Computed values

formula	space group	system	theory	remark	result
layered perovskite BaLa<sub>2</sub>In<sub>2</sub>O<sub>7</sub>	-	Y-on-Ba substitution	r2SCAN with HSE06 band edges	-	(−1/+1) CTL above the VBM 3.82 eV; (−1/+1) CTL below the CBM 0.26 eV
monoclinic hafnium(IV) oxide	-	defect pair of a Mg-on-Hf substitution and a N-on-O substitution	HSE06	Mg_Hf–N_O(+3) has rearranged away from the named sites	(+2/+3) CTL above the VBM 1.14 eV; (+2/+3) CTL below the CBM 4.55 eV
monoclinic GaVO<sub>4</sub> (gallium orthovanadate)	No. 12	Mo-on-vanadium substitution	HSE06	further charges may be stable	(0/+1) CTL above the VBM 2.56 eV; (0/+1) CTL below the CBM 1.15 eV
monoclinic LiBeN	No. 14	C-on-N substitution	r2SCAN with HSE06 band edges	-	(−1/0) CTL above the VBM 2.07 eV; (−1/0) CTL below the CBM 1.83 eV
orthorhombic Lu<sub>2</sub>WO<sub>6</sub>	No. 19	N-on-O substitution, on the 4a site, fractional coordinates 0.18, 0.64, 0.82	r2SCAN with HSE06 band edges	further charges may be stable	(−1/0) CTL above the VBM 2.16 eV; (−1/0) CTL below the CBM 2.81 eV
cubic diindium trioxide	-	defect pair of a Sn-on-In substitution and an O interstitial	r2SCAN	-	(−1/+1) CTL above the VBM 1.23 eV
alpha-zirconium(II) iodide	-	Se-on-I substitution, 2e Wyckoff site, (x, y, z) = (0.95, 0.25, 0.65)	r2SCAN+rVV10 with HSE06 band edges	-	(−1/0) CTL above the VBM 0.58 eV; (−1/0) CTL below the CBM 0.08 eV
orthorhombic In<sub>4</sub>AsP<sub>3</sub>	No. 38	H interstitial	DD-RSH-CAM	-	(0/+1) CTL above the VBM 1.14 eV; (0/+1) CTL below the CBM 0.00 eV
2H-WS2	P63/mmc	Sn on S's site	r2SCAN+rVV10 with HSE06 band edges	-	(0/+1) CTL above the VBM 0.06 eV; (0/+1) CTL below the CBM 1.52 eV; (−1/0) CTL above the VBM 0.65 eV; (−1/0) CTL below the CBM 0.93 eV; (−2/−1) CTL above the VBM 1.13 eV; (−2/−1) CTL below the CBM 0.45 eV
wurtzite AlN	P63mc	Be on Al's site next to C on N's site	HSE06	Be_Al–C_N(+6) can rearrange into a lower defect; Be_Al–C_N(+6) may not be converged; Be_Al–C_N(+4) may not be converged	(+4/+6) CTL above the VBM 0.12 eV; (+4/+6) CTL below the CBM 5.48 eV
tetragonal MgHgCd<sub>2</sub>S<sub>4</sub>	No. 121	S vacancy	r2SCAN+rVV10 with HSE06 band edges	-	(0/+2) CTL above the VBM 1.00 eV; (0/+2) CTL below the CBM 1.21 eV
orthorhombic AlSiP<sub>3</sub>	No. 62	H interstitial	HSE06	-	(−1/+1) CTL above the VBM 0.72 eV; (−1/+1) CTL below the CBM 0.16 eV
α-Al2O3	R-3c	Hf on Al's site next to Hf on Al's site	HSE06	-	(−2/−1) CTL above the VBM 7.76 eV; (−2/−1) CTL below the CBM 0.34 eV
Mg2SnS4	Pnma	Li on Mg's site, site 4c at 0.23 0.25 0.5	DD-RSH-CAM	-	(−1/+1) CTL above the VBM 1.30 eV; (−1/+1) CTL below the CBM 2.59 eV
Sr4Se3S	P4/mmm	interstitial H	HSE06	-	(−1/+1) CTL above the VBM 1.94 eV; (−1/+1) CTL below the CBM 1.16 eV
LaSe2	P21/c	P on Se's site, site 4e at 0.5 0.68 0.38	DD-RSH-CAM	-	(−1/0) CTL above the VBM 0.00 eV; (−1/0) CTL below the CBM 0.58 eV
Ag2InGaTe4	I-4	Sn on In's site	r2SCAN+rVV10 with HSE06 band edges	-	(0/+1) CTL above the VBM 0.82 eV; (0/+1) CTL below the CBM 0.31 eV
chalcopyrite silver thioaluminate	-	S interstitial	r2SCAN with HSE06 band edges	-	(+1/+2) CTL above the VBM 0.20 eV; (+1/+2) CTL below the CBM 2.95 eV; (0/+1) CTL above the VBM 0.65 eV; (0/+1) CTL below the CBM 2.50 eV; (−2/0) CTL above the VBM 2.45 eV; (−2/0) CTL below the CBM 0.70 eV
Cu2HgO4	I41/a	N on O's site	HSE06	-	(0/+1) CTL above the VBM 0.90 eV; (0/+1) CTL below the CBM 0.71 eV; (−1/0) CTL above the VBM 1.51 eV; (−1/0) CTL below the CBM 0.09 eV
tetragonal AgCuZnSiTe<sub>4</sub>	No. 82	Al-on-Si substitution	HSE06	-	(−1/0) CTL above the VBM 0.04 eV; (−1/0) CTL below the CBM 0.94 eV
tetragonal Sr<sub>3</sub>O(CO<sub>4</sub>)	No. 140	H interstitial	r2SCAN with HSE06 band edges	-	(−1/+1) CTL above the VBM 3.88 eV; (−1/+1) CTL below the CBM 2.70 eV
delafossite AgRhO<sub>2</sub>	-	C-on-O substitution	DD-RSH-CAM	further charges may be stable	(−1/0) CTL above the VBM 1.39 eV; (−1/0) CTL below the CBM 1.03 eV; (−2/−1) CTL above the VBM 1.98 eV; (−2/−1) CTL below the CBM 0.44 eV
orthorhombic Mg<sub>2</sub>(SeO<sub>3</sub>)F<sub>2</sub>	No. 62	N-on-O substitution, 4c (0.16, 0.25, 0.1)	HSE06	-	(0/+1) CTL above the VBM 0.33 eV; (0/+1) CTL below the CBM 6.48 eV; (−1/0) CTL above the VBM 3.04 eV; (−1/0) CTL below the CBM 3.77 eV
tetragonal Zn<sub>5</sub>TeSe<sub>4</sub>	No. 119	antisite Se on the Zn sublattice, 4e Wyckoff site, (x, y, z) = (0, 0, 0.19)	r2SCAN with HSE06 band edges	-	(+1/+2) CTL above the VBM 0.06 eV; (+1/+2) CTL below the CBM 2.01 eV; (0/+1) CTL above the VBM 0.36 eV; (0/+1) CTL below the CBM 1.71 eV; (−2/0) CTL above the VBM 1.60 eV; (−2/0) CTL below the CBM 0.46 eV
Al–Hf–O glass (25 at.% Al, 12.5 at.% Hf and 62.5 at.% O)	-	Sn-on-Hf substitution, arithmetic mean over sites	HSE06	this method failed its lab check; a learned potential made the glass	(−1/0) CTL above the VBM 4.31 eV; (−1/0) CTL below the CBM 1.42 eV; (−2/−1) CTL above the VBM 3.58 eV; (−2/−1) CTL below the CBM 2.15 eV; (−2/0) CTL above the VBM 3.94 eV; (−2/0) CTL below the CBM 1.79 eV
Al2S3	I41/amd	Al vacancy, site 8e at 0 0.25 0.2	HSE06	-	(+1/+3) CTL above the VBM 0.20 eV; (+1/+3) CTL below the CBM 2.38 eV; (−3/+1) CTL above the VBM 0.87 eV; (−3/+1) CTL below the CBM 1.72 eV
C16H16O5S	P-1	Cl on O's site, site 2i at 0.1 0.23 0.45	r2SCAN+rVV10 with HSE06 band edges	further charges may be stable	(0/+1) CTL above the VBM 1.06 eV; (0/+1) CTL below the CBM 2.74 eV
triclinic Ba<sub>4</sub>TiN<sub>4</sub>	No. 2	Si-on-N substitution, Wyckoff position 2i (0.08, 0.64, 0.14)	HSE06	further charges may be stable	(+1/+2) CTL above the VBM 0.66 eV; (+1/+2) CTL below the CBM 1.01 eV; (−1/+1) CTL above the VBM 0.84 eV; (−1/+1) CTL below the CBM 0.84 eV
monoclinic CdZn<sub>2</sub>Te<sub>3</sub>	No. 9	H interstitial	DD-RSH-CAM	-	(−1/+1) CTL above the VBM 1.32 eV; (−1/+1) CTL below the CBM 1.13 eV
M-terbium orthotantalate	-	Ti-on-Ta substitution	HSE06	further charges may be stable; 4f levels left out	(+1/+2) CTL above the VBM 0.60 eV; (+1/+2) CTL below the CBM 5.11 eV; (−1/+1) CTL above the VBM 1.01 eV; (−1/+1) CTL below the CBM 4.70 eV; (−2/−1) CTL above the VBM 4.92 eV; (−2/−1) CTL below the CBM 0.78 eV
orthorhombic stannous sulfide	No. 62	Cl-on-S substitution	HSE06	further charges may be stable	(0/+1) CTL above the VBM 1.18 eV; (0/+1) CTL below the CBM 0.00 eV
tetragonal PrOBr (praseodymium oxide bromide)	No. 129	Cl-on-O substitution	HSE06	further charges may be stable; 4f levels left out	(0/+1) CTL above the VBM 5.23 eV; (0/+1) CTL below the CBM 0.30 eV